Simulation summary

| Formula | Symmetry | System | Functional | Change in cell volume induced by one extra oxygen atom [Å3] | M_tot(host cell + one O atom) − M_tot(host cell) [Bohr magnetons] |
|---|---|---|---|---|---|
| rhombohedral C3Ga2Zr5 | R-3m, #166 | O_{i} defect | DFT-r2SCAN | 7.1 | 0.00 |